Simulation summary

trigonal Pb₃C₂Ge (P3m1, No. 156) by PET-OMat-S (machine-learned potential) → unit cell volume (Z = 1) 140.9 Å³
chrysoberyl (BeAl₂O₄) by PBE0 → unit cell volume 226.8 Å³, number of atoms in the cell 28
monoclinic Y₆SbAs₃Se₂ (C2, No. 5) by PBEsol → unit cell volume 584.2 Å³, number of atoms in the cell 24
cubic InAu (Pm3̄m, No. 221) by WC → unit cell volume 40.72 Å³, number of atoms in the cell 2, volume per atom 20.36 Å³
trigonal Ba₄Ir₂O₉ (P321, No. 150) by r²SCAN → unit cell volume (45 atoms) 750.6 Å³
LiMgIn2 (I4/mmm) by r²SCAN → unit cell volume (Z = 4) 342.1 Å³
GaAl6SbAs6 (Imm2) by PET-OMAD-S+D3(BJ) (machine-learned potential) → unit cell volume 644.0 Å³, number of formula units Z 2, volume per atom 23.00 Å³
trigonal Tl₂TiF₆ (P3̄m1, No. 164) by PBEsol → unit cell volume 142.7 Å³, number of atoms in the cell 9
orthorhombic Hf₄MnN₂ (Cmcm, No. 63) by r²SCAN → unit cell volume 412.2 Å³, number of formula units Z 4, volume per atom 14.72 Å³
trigonal WTi₅C₄Si₂ (P3m1, No. 156) by SevenNet-l3i5 (machine-learned potential) → unit cell volume 145.2 Å³, number of formula units Z 1
Sr2ZrRuO6 (I4/m) by MACE-MPA-0 (machine-learned potential) → unit cell volume (20 atoms) 269.6 Å³
orthorhombic Co₆Zn₃Si₂Ge (Cmmm, No. 65) by HSE06 → unit cell volume 263.8 Å³, number of formula units Z 2
tetragonal SnGe₄Se₃Te₂ (I4mm, No. 107) by LDA → unit cell volume 486.7 Å³, number of atoms in the cell 20
rock-salt CaS (Fm-3m) by MACE-MPA-0+D3(BJ) (machine-learned potential) → unit cell volume 179.9 Å³, number of atoms in the cell 8
HfZrS4 (C2/m) by PET-OMAD-S+D3(BJ) (machine-learned potential) → unit cell volume 244.2 Å³, number of formula units Z 2, volume per atom 20.35 Å³
tetragonal Sr₂Pd₄Sn₃As (P4̄m2, No. 115) by r²SCAN → unit cell volume (10 atoms) 226.7 Å³
Ga2SnGe2Te3 (R3m) by r2SCAN+rVV10 → unit cell volume (hexagonal axes) 715.9 Å³, number of atoms in the cell 24
Ti3Co3GeSi2 (P-6) by MACE-MPA-0 (machine-learned potential) → unit cell volume 119.1 Å³, number of atoms in the cell 9
rhombohedral Al₃CrO₆ (R3, No. 146) by r²SCAN → unit cell volume (hexagonal axes) 264.3 Å³, number of atoms in the cell 30, volume per atom 8.810 Å³
cubic Li₂ZnH₄ (Fd3̄m, No. 227) by PBE → unit cell volume (56 atoms) 488.3 Å³, volume per atom 8.720 Å³
antifluorite K₂Se by PBEsol → unit cell volume (Z = 4) 437.3 Å³, volume per atom 36.44 Å³
SrCdSbBr (C2/m) by PBEsol → unit cell volume (16 atoms) 503.8 Å³, volume per atom 31.49 Å³
PtCoNiSi6 (I4mm) by SCAN → unit cell volume (Z = 2) 244.1 Å³, volume per atom 13.56 Å³
monoclinic AcBeNpN₃ (P2₁/m, No. 11) by r²SCAN → unit cell volume 182.5 Å³, number of formula units Z 2